Computed values

PtAc2BaO5 (P4/mbm, #127) / DFT (r2SCAN) / E_above_hull 0.0 meV/atom / E_coh 6.06 eV per atom / mass per unit volume 9.45 g/cm^3 / formation enthalpy with spin-orbit coupling -2.836 eV per atom
Cs2K5O2Cl3 (I4/mmm) / r²SCAN+rVV10 / E_above_hull 18 meV/atom / E_coh 3.07 eV per atom / mass per unit volume 2.81 g/cm^3
Cu2FrBrCl2 (P21/m, #11) / r²SCAN+rVV10 / E_above_hull 5 meV/atom / mass per unit volume 5.29 g/cm^3 / formation enthalpy with spin-orbit coupling -1.105 eV per atom
NiCrP2O8 (P21/m, #11) / r²SCAN+U / E_above_hull 66 meV/atom / mass per unit volume 3.79 g/cm^3
MnMgGeO4 (Imma, #74) / r²SCAN+U / E_above_hull 95 meV/atom / mass per unit volume 4.67 g/cm^3
RbNbO(P2O7) (P21/c) / DFT (r2SCAN) / E_above_hull 14 meV/atom / E_coh 5.65 eV per atom / mass per unit volume 3.27 g/cm^3
SnTiInI6 (C2, #5) / r²SCAN+U+rVV10 / E_above_hull 52 meV/atom / mass per unit volume 4.70 g/cm^3 / formation enthalpy with spin-orbit coupling -0.640 eV per atom
MnCeTlS3 (Pnma, #62) / DFT (r2SCAN) / E_above_hull 10 meV/atom / E_coh 4.52 eV per atom / mass per unit volume 5.59 g/cm^3 / formation enthalpy with spin-orbit coupling -1.472 eV per atom
C6H6N4O (P21/c, #14) / r²SCAN+rVV10 / E_above_hull 262 meV/atom / E_coh 4.92 eV per atom / mass per unit volume 1.47 g/cm^3
Y2MgSe4 (Pnma) / r²SCAN+rVV10 / E_above_hull 26 meV/atom / E_coh 5.00 eV per atom / mass per unit volume 4.42 g/cm^3
ordered Rb0.5Na0.5Br (R-3m, #166) / r²SCAN+rVV10 / E_above_hull 29 meV/atom / E_coh 3.10 eV per atom / mass per unit volume 3.45 g/cm^3
ZnTlKCl4 (P21/m, #11) / r²SCAN+rVV10 / E_above_hull 4 meV/atom / E_coh 3.10 eV per atom / mass per unit volume 3.88 g/cm^3 / formation enthalpy with spin-orbit coupling -1.619 eV per atom